First-principles data

With r²SCAN+SOC, we obtain for p-type conduction in monoclinic SrAuScTe3 (space group P21/m, no. 11) (remark: The undoped crystal's own electrons and holes change the coefficient by 10 μV/K or more up to 10¹⁹ per cm³ at 600 K and up to 10¹⁹ at 900 K, and the second set's often at heavier doping and lower temperature too. Those values hang on the gap, and on giving electrons and holes the same relaxation time. r2SCAN usually makes a gap too narrow. HSE06 gives these bands a gap of 0.57 eV) a maximum S²σ/τ at 300 K of 3.3 ×10¹⁰ W/(m K² s), a maximum S²σ/τ at 600 K of 8.7 ×10¹⁰ W/(m K² s) and a maximum S²σ/τ at 900 K of 14 ×10¹⁰ W/(m K² s).
With r2SCAN, we obtain for rhombohedral ordered MnCo2Ge0.25Si0.75 (space group R-3m, no. 166) an elastic tensor component C11 of 421 GPa, an elastic tensor component C12 of 150 GPa, an elastic tensor component C13 of 123 GPa, an elastic tensor component C33 of 447 GPa, an elastic tensor component C44 of 109 GPa and an elastic tensor component C14 of 37.9 GPa.
Calculations on orthorhombic Ni4GeSb (space group Cmcm, no. 63) with r2SCAN yield an absolute value of eQV_zz/h at the antimony nucleus of 68.3 MHz and a highest NQR transition frequency for Sb of 20.5 MHz.
With HSE06+SOC, we obtain for 1T-ZrSe2 (space group P-3m1, no. 164) a thermoelectric power of the undoped crystal parallel to the a axis at 600 K of -191 μV/K, a thermoelectric power of the undoped crystal parallel to the a axis at 900 K of -140 μV/K, a Seebeck coefficient S_c of the undoped material at 600 K of 558 μV/K and a Seebeck coefficient S_c of the undoped material at 900 K of 429 μV/K.
Calculations on rhombohedral ZnIn2GeO6 (space group R3, no. 146) with r2SCAN yield a highest linear electro-optical (Pockels) coefficient of 3.61 pm/V, a largest product of the cubed refractive index and the Pockels coefficient of 32.8 pm/V and a largest electro-optic n³r normalised to the permittivity along the field of 1.79 pm/V.
With r²SCAN+rVV10, we obtain for amorphous Ga19Se81 (remark: a learned potential made the glass; this method failed its lab check; its conductivities tend to be low) a thermal conductivity (Allen-Feldman, 300 K) of 0.149 W/(m K) and a thermal diffusivity (300 K) of 0.110 mm²/s.
Calculations on triclinic Cd3(BO3)2 (space group P-1, no. 2) with r²SCAN shifted to the HSE06 gap yield a photon energy at which the direct absorption coefficient reaches 1 μm⁻¹ of 4.43 eV, a theoretical offset of the absorption onset above the band gap of 1.08 eV, a photon energy at which the direct absorption coefficient reaches 10 μm⁻¹ of 5.43 eV, an α_direct at λ = 589 nm of 0.00 per μm and an ideal solar cell efficiency for a 0.5 μm thick absorber with direct absorption only of 0.1 %.
Calculations on Ca3Cu2Zn2P4 (space group P-3m1) (at 300 K) with r2SCAN yield a κ_L ∥ a (within one 100 nm grain) of 4.9 W/(m K), a b-axis κ_ph within one 100 nm crystallite of 4.9 W/(m K) and a lattice contribution to the thermal conductivity along c within one grain of size 100 nm of 2.0 W/(m K).
Calculations on the (100) surface of fresnoite-type Rb2V3O8 (outermost layer O, subsurface Rb, from the bulk band edges) with r²SCAN+U yield a surface ionization potential (IP) of 5.2 eV.
Calculations on monoclinic LiCaGdS3 (space group C2/m, no. 12) with r2SCAN yield a m_e* along b of 0.30 m0, an electron effective mass along c of 0.40 m0 and a conduction-band effective mass along the bc-plane normal of 1.2 m0.
Calculations on monoclinic PbCo(SO4)2 (space group C2/m, no. 12) with r²SCAN+U shifted to the HSE06 gap yield a refractive index n (λ → ∞) of 1.75, an optical dielectric constant of 3.06, an index of refraction n for 589 nm light of 1.77, a double refraction at long wavelengths of 0.041, a Δn at 589 nm of 0.043 and an Abbe's number of 50.
With r2SCAN, we obtain for trigonal BiMgRuO6 (space group P-31c, no. 163) an O 2p electron count per atom (filled states) of 4.9 and an occupied O 2p band center relative to the valence band maximum of -3.05 eV.
Calculations on the (100) surface of AlB2N2P (space group I-4m2) (8.9 Å film) with HISS yield a theoretical electronic band gap of 1.9 eV.
Calculations on monoclinic CuMoF5 (space group C2/c, no. 15) with HSE06 yield a theoretical min. direct gap of 1.88 eV, a mass density of 4.24 g/cm³ and an E_compound − E_competing phases of 37 meV atom⁻¹.
With r²SCAN+SOC, we obtain for triclinic Au3ScO6 (space group P-1, no. 2) (remark: The undoped crystal's own electrons and holes change the coefficient by 10 μV/K or more up to 10¹⁸ per cm³ at 900 K, and the second set's often at heavier doping and lower temperature too. Those values hang on the gap, and on giving electrons and holes the same relaxation time. r2SCAN usually makes a gap too narrow. HSE06 gives these bands a gap of 2.52 eV) a carrier concentration n = p in the undoped material at 600 K of 3e+15 cm^-3 and a carrier concentration n = p in the undoped material at 900 K of 3.3e+17 cm^-3.
With PBEsol+DMFT, we obtain for monoclinic LiP2VS6 (space group P2/c, no. 13) (remark: not the ground state) a largest screened d-shell local moment in the paramagnetic phase of 1.849 μ_B, a largest instantaneous d-shell moment m_inst of 2.369 μ_B and a mass enhancement m*/m of 3.512.
Calculations on RbBaCrO4 (space group Pnma) with r²SCAN+U yield an O 2p electron count per atom (filled states) of 4.9 and an occupied O 2p band center relative to the valence band maximum of -4.08 eV.
Calculations on triclinic C9H10N4O2 (space group P-1, no. 2) with r²SCAN+rVV10 yield a C 2p electron count per atom (filled states) of 2.7, an occupied C 2p band center relative to the valence band maximum of -4.95 eV, a H 1s electron count per atom (filled states) of 0.7, an occupied H 1s band center relative to the valence band maximum of -5.12 eV, an O 2p electron count per atom (filled states) of 4.4 and an occupied O 2p band center relative to the valence band maximum of -3.46 eV.
With r2SCAN, we obtain for tetragonal TiGa2Al (space group I4/mmm, no. 139) an average interband dielectric loss factor ε″ over the 800–2500 nm band of 17.
With OFR2, we obtain for hexagonal Sn3C (space group P63mc, no. 186) a theoretical electronic band gap of 0.0 eV.
With MS-PBEl, we obtain for cubic NbPtGa (space group F-43m, no. 216) a ΔE_f of -0.7 eV per atom.
With HSE06, we obtain for hexagonal KZnAs (space group P63/mmc, no. 194) a theoretical min. direct gap of 1.24 eV and a theoretical E_g (with SOC) of 1.16 eV.
With PET-OMat-S (machine-learned potential), we obtain for cubic Mo3Rh (space group Fm-3m, no. 225) (remark: without LO-TO splitting) a highest phonon wavenumber at q = 0 (without LO–TO splitting) of 173 cm-1.
With r2SCAN, we obtain for Ba12Rh2Au5 (space group C2/m) an average Bader volume per Ba atom of 40.0 Å³, an average Bader volume per Rh atom of 41.0 Å³ and an average Bader volume per Au atom of 52.8 Å³.